According to r2SCAN meta-GGA, Fe4RuSc (F-43m, cubic) has a C11 of 287 GPa, a C12 of 118 GPa and a C44 of 91.4 GPa.
At the r2SCAN meta-GGA level, HfMgN2 (Pnma, orthorhombic) shows a C44 of 143 GPa, a C55 of 39.5 GPa and a C66 of 135 GPa.